Q: What does r2SCAN with HSE06 band edges give for the Tl/CdTe(110) interface (remark: this method failed a lab check: a barrier's change between two contacts on one III–V crystal; this method failed a lab check: a barrier's change between two nitrides or other such compounds on Si or Ge)?
A: The electron barrier height is 0.30 eV and the hole barrier height is 0.95 eV.

Task: estimate the r2SCAN with HSE06 band edges result for the YSi/GaP(001) interface (remark: this method failed a lab check: a barrier's change between two contacts on one III–V crystal; this method failed a lab check: a barrier's change between two nitrides or other such compounds on Si or Ge).
Answer: electron barrier height 1.05 eV and hole barrier height 1.19 eV